Crystal  Space group  Functional  Remark  top zone-centre optical mode [1/cm]
AgRu(PO4)2  C2/m  r²SCAN  without LO-TO splitting  1140
Zr2InAl  I4/mmm  PET-OMat-S (machine-learned potential)  without LO-TO splitting  249
ZnInGaSe4  I-4  r2SCAN+rVV10  without LO-TO splitting  252
MgPbZn2Se4  I-42m  PBEsol  without LO-TO splitting  296